Crystal	Space group	Method	Drude plasma energy ħΩ_p [eV]	Square root of the mean-square Fermi velocity [×10⁵ m/s]	ρ_0λ product [×10⁻¹⁶ Ω m²]	Smallest intraband plasma frequency [eV]	Highest plasma frequency ω_p in any direction [eV]	Resistivity–mean free path product along the best axis [×10⁻¹⁶ Ω m²]
Mg5Au2Ga	Pbam	r2SCAN	5.14	8.60	16.9	4.77	5.47	15.6